{"compound": "NiGeSb(010)", "space_group": "No. 61", "system": "NM calculation", "method": "DFT (r2SCAN)", "work function [eV]": 4.6}
{"compound": "Ni4GeSi3", "space_group": "P21/m", "system": "(100) surface, ending in half a plane of GeSi over 2 Si", "method": "DFT (r2SCAN)", "work function [eV]": 4.8}
{"compound": "CaNi5Ge3(101)", "space_group": "No. 127", "system": "terminated by half a layer of Ni, with 2 Ni and NiGe2 beneath", "method": "DFT (r2SCAN)", "work function [eV]": 4.1}
{"compound": "SnV2O6", "space_group": "P-31m", "system": "(10-12) surface, ending in O over V, O and O", "method": "DFT (r2SCAN)", "work function [eV]": 5.7}
{"compound": "FeIr2Rh", "space_group": "I4/mmm", "system": "(100) surface, 5.7 Å film", "method": "r2SCAN+rVV10", "work function [eV]": 5.1}
{"compound": "Ti3Ge", "space_group": "I-4", "system": "(110) surface, ending in Ti over Ti and TiGe", "method": "DFT (r2SCAN)", "work function [eV]": 3.7}
{"compound": "Y4In2O", "space_group": "I4/mmm", "system": "(001) surface, ending in Y over In", "method": "DFT (r2SCAN)", "work function [eV]": 3.2}
{"compound": "Zr5Pt3(10-10)", "space_group": "No. 193", "system": "Zr-terminated, with Zr and Pt beneath", "method": "DFT (r2SCAN)", "work function [eV]": 3.7}
{"compound": "Ir(0001)", "space_group": "No. 194", "system": "11.1 Å thick film", "method": "DFT (PBEsol)", "work function [eV]": 5.7, "observed": "Ir (fcc, Fm-3m): work function = 5.27 eV (298 K)"}
{"compound": "L12 VPd3(221)", "method": "DFT (r2SCAN)", "work function [eV]": 4.5}
{"compound": "Mg3Y2Au4(10-10)", "space_group": "No. 164", "system": "16.4 Å thick film", "method": "hybrid DFT (HSE06)", "remark": "doubtful: the cells may differ in a second way, such as a distortion that only some of them made, so their differences needn't come from the stated change", "work function [eV]": 3.4}
{"compound": "HfVGe", "space_group": "I4/mmm", "system": "(114) surface", "method": "DFT (r2SCAN)", "work function [eV]": 4.0}
{"compound": "CaBi2RhO6", "space_group": "P21/c", "system": "(001) surface, ending in half a plane of BiO over BiO", "method": "DFT (r2SCAN)", "work function [eV]": 3.9}
{"compound": "HfNb2WN4(11-20)", "space_group": "No. 187", "system": "4.5 Å thick film", "method": "r2SCAN+SOC", "work function [eV]": 3.9}
{"compound": "Ti3GeC", "space_group": "Cmcm", "system": "(001) surface, ending in Ti over C", "method": "DFT (r2SCAN)", "work function [eV]": 3.6}
{"compound": "Ti2VMoC4(11-20)", "space_group": "No. 160", "system": "6.0 Å thick film", "method": "DFT (r2SCAN)", "work function [eV]": 4.0}
{"compound": "Y6PtZn5(010)", "space_group": "No. 65", "system": "7.4 Å thick film", "method": "r2SCAN+SOC", "work function [eV]": 3.6}
{"compound": "Sc4AgGaAl2(11-20)", "space_group": "No. 166", "system": "Sc4AgGaAl2-terminated, with Sc4AgGaAl2 beneath", "method": "DFT (r2SCAN)", "work function [eV]": 4.0}
{"compound": "Sc3Au2Cu(110)", "space_group": "No. 123", "system": "9.4 Å thick film", "method": "DFT (PBEsol)", "work function [eV]": 3.7}
{"compound": "MnCu4S5", "space_group": "I-4", "system": "(100) surface, 8.1 Å film", "method": "hybrid DFT (HSE06)", "work function [eV]": 6.1}
{"compound": "ZrCu2Ga(10-10)", "space_group": "No. 194", "system": "10.8 Å thick film", "method": "hybrid DFT (HSE06)", "work function [eV]": 3.5}
{"compound": "Zr2Fe3Ge(0001)", "space_group": "No. 194", "system": "Ge-terminated, with Zr beneath", "method": "DFT (r2SCAN)", "work function [eV]": 4.4}
{"compound": "RhBe", "space_group": "Pm-3m", "system": "(210) surface", "method": "DFT (r2SCAN)", "work function [eV]": 4.6}
{"compound": "Nb4CuSi(001)", "space_group": "No. 124", "system": "terminated by Cu (out of CuSi), with 4 Nb beneath", "method": "DFT (r2SCAN)", "work function [eV]": 4.6}